Crystal	Symmetry	Case	Theory	Remark	Seebeck coefficient α for a doping density of 1e+18/cm³ at 300 K [uV/K]	Seebeck coefficient α for a doping density of 1e+19/cm³ at 300 K [uV/K]	Seebeck coefficient α for a doping density of 1e+20/cm³ at 300 K [uV/K]	Seebeck coefficient α for a doping density of 1e+21/cm³ at 300 K [uV/K]
thallium pentaphosphide	Pmc21	hole carriers	r²SCAN + spin-orbit coupling	The undoped crystal's own electrons and holes change the coefficient by 10 μV/K or more up to 10¹⁸ per cm³ at 900 K, and the second set's often at heavier doping and lower temperature too. Those values hang on the gap, and on giving electrons and holes the same relaxation time. r2SCAN usually makes a gap too narrow. HSE06 gives these bands a gap of 1.67 eV	622	425	239	93
Lu(OH)2Cl	P21/m	free carriers (electrons)	HSE06 + spin-orbit coupling	-	-489	-294	-122	-40